DFT results

Within PET-OMAD-S (machine-learned potential), tetragonal WO$_{3}$ in P4/nmm is found to have a volume of the unit cell of 111.3 Å³ and a number of formula units Z of 2.
NbRu7 in P-6m2 was studied in r²SCAN, where its unit cell volume (8 atoms) equals 112.2 Å³ and its volume per atom equals 14.03 Å³.
Within EAM (force field), Ni$_{2}$Cu$_{3}$Au$_{3}$ in P2/m is found to have a cell volume (8 atoms) of 110.2 Å³ and a volume per atom of 13.77 Å³.
Within PBE+D3(BJ), PCl$_{5}$ in P2$_{1}$/c (remark: doubtful) is found to have a cell volume of 697.2 Å³, a number of atoms in the cell of 24 and a volume per atom of 29.05 Å³.
ReMo$_{3}$S$_{8}$ in Imm2 was studied in r2SCAN+D3(BJ), where its unit cell volume (Z = 2) equals 428.0 Å³.
Within TPSS, Hf$_{2}$Al in P6$_{3}$/mmc is found to have a unit cell volume of 117.2 Å³, a number of atoms in the cell of 6 and a volume per atom of 19.54 Å³.
Within r²SCAN, MgAgAs-type TmAuSn is found to have a volume of the unit cell (Z = 4) of 290.0 Å³ and a volume per atom of 24.17 Å³.
PmPuO$_{4}$ in R$\bar{3}$m was studied in r²SCAN, where its unit-cell volume (hexagonal axes) equals 237.8 Å³ and its number of formula units Z equals 3.
Within r²SCAN, pyrochlore Gd$_{2}$Hf$_{2}$O$_{7}$ is found to have a unit-cell volume of 1170 Å³ and a number of formula units Z of 8.
Within r²SCAN, Li2GaBS4 in I-4 is found to have a volume of the conventional unit cell of 278.6 Å³, a number of formula units Z of 2 and a volume per atom of 17.42 Å³.
AlTaO$_{4}$ in P2/c was studied in SevenNet-0 (machine-learned potential), where its unit-cell volume (Z = 2) equals 123.8 Å³ and its volume per atom equals 10.32 Å³.
Within GGA-PBEsol, SrCdSbBr in C2/m is found to have a volume of the unit cell of 503.8 Å³, a number of atoms in the cell of 16 and a volume per atom of 31.49 Å³.
Within PBE+D3(BJ), AgAlCl4 in C2/m is found to have a volume of the unit cell of 268.1 Å³ and a number of formula units Z of 2.
Within r²SCAN, brookite TiO2 in Pbca is found to have a unit cell volume (Z = 8) of 257.3 Å³.
InYO$_{2}$ in Cccm was studied in MACE-MPA-0 (machine-learned potential), where its conventional cell volume (16 atoms) equals 237.4 Å³.
CuIrS$_{2}$ in P2/m was studied in r²SCAN, where its unit-cell volume (Z = 2) equals 134.7 Å³.
Within r²SCAN, Sr7MgMn4Fe4O24 in R3m is found to have a conventional cell volume (hexagonal axes, 120 atoms) of 1322 Å³.
delafossite CoPdO$_{2}$ was studied in r²SCAN, where its conventional cell volume (hexagonal axes, Z = 3) equals 122.8 Å³.
Within r²SCAN, SbO$_{2}$(OH) in Cc is found to have a cell volume V (Z = 4) of 204.4 Å³ and a volume per atom of 10.22 Å³.
Within GGA-PBE, InAlO$_{3}$ in R32 is found to have a volume of the conventional unit cell (hexagonal axes) of 327.3 Å³ and a number of formula units Z of 6.
Within MACE-MPA-0 (machine-learned potential), CoCu$_{3}$Al$_{6}$ in P3m1 is found to have a unit-cell volume of 144.1 Å³ and a number of formula units Z of 1.
Within r²SCAN, La$_{3}$Cu$_{2}$Zn$_{2}$P$_{4}$ in P$\bar{3}$m1 is found to have a unit cell volume of 219.6 Å³ and a number of formula units Z of 1.
Within r²SCAN, BaMg4Si3 in P4/mmm is found to have a cell volume (8 atoms) of 182.6 Å³.
Rh$_{2}$ZnIn$_{2}$ in P4/mbm was studied in GGA-PBEsol, where its cell volume equals 169.4 Å³ and its number of formula units Z equals 2.